Computed values

When monoclinic Hf2NbVO8F2 (Cm) (at 4 GPa) is calculated with r2SCAN (remark: doubtful: a label or description may not fit the structure that was computed), the longest Hf–X distance (X = first-shell neighbor) is 2.281 angstrom.